Calculated properties

Ba3Ge2Sb2 (Immm, no. 71)
functional: r2SCAN+rVV10
Sb 5s orbital occupancy per atom: 1.7
antimony 5s band centre (filled states only, Fermi level at zero): -9.19 eV
Sb 5p orbital occupancy per atom: 4.2
antimony 5p band centre (filled states only, Fermi level at zero): -2.38 eV

CaRh6Bi4 (P-6m2, no. 187)
functional: r2SCAN
Rh 4d orbital occupancy per atom: 8.5
rhodium 4d band centre (filled states only, Fermi level at zero): -2.31 eV
Bi 6s orbital occupancy per atom: 1.7
bismuth 6s band centre (filled states only, Fermi level at zero): -11.90 eV
Bi 6p orbital occupancy per atom: 3.2
bismuth 6p band centre (filled states only, Fermi level at zero): -4.08 eV

BiAs3S6 (P2_1/m, no. 11)
functional: r2SCAN+rVV10
Bi 6s orbital occupancy per atom: 1.9
centre of gravity of the occupied Bi 6s states with respect to the top of the valence band: -10.29 eV
Bi 6p orbital occupancy per atom: 2.2
As 4s orbital occupancy per atom: 1.9
centre of gravity of the occupied As 4s states with respect to the top of the valence band: -10.13 eV
As 4p orbital occupancy per atom: 2.6

C8H4F4N2O4 (C2/c, no. 15)
functional: r2SCAN+rVV10
C 2p orbital occupancy per atom: 2.5
centre of gravity of the occupied C 2p states with respect to the top of the valence band: -5.73 eV
H 1s orbital occupancy per atom: 0.6
centre of gravity of the occupied H 1s states with respect to the top of the valence band: -6.00 eV
O 2p orbital occupancy per atom: 4.4
centre of gravity of the occupied O 2p states with respect to the top of the valence band: -3.76 eV

K3Tl3CaBr8 (R-3m, no. 166)
functional: r2SCAN+rVV10
K 3p orbital occupancy per atom: 6.0
centre of gravity of the occupied K 3p states with respect to the top of the valence band: -12.27 eV
Tl 6s orbital occupancy per atom: 2.0
centre of gravity of the occupied Tl 6s states with respect to the top of the valence band: -3.34 eV
Tl 6p orbital occupancy per atom: 0.8
Br 4p orbital occupancy per atom: 5.6

Ti2Nb2VB6 (Cmmm, no. 65)
functional: r2SCAN
B 2p orbital occupancy per atom: 2.6
boron 2p band centre (filled states only, Fermi level at zero): -4.42 eV

C6H6ClN (P2_1/c, no. 14)
functional: r2SCAN+rVV10
Cl 3p orbital occupancy per atom: 5.2
centre of gravity of the occupied Cl 3p states with respect to the top of the valence band: -2.20 eV

Cs4Pb3PuBr12 (C2/m, no. 12)
functional: r2SCAN+U
Cs 5p orbital occupancy per atom: 6.0
cesium 5p band centre (filled states only, Fermi level at zero): -10.55 eV
Pb 6s orbital occupancy per atom: 1.9
lead 6s band centre (filled states only, Fermi level at zero): -9.64 eV
Pb 6p orbital occupancy per atom: 1.2
lead 6p band centre (filled states only, Fermi level at zero): -5.88 eV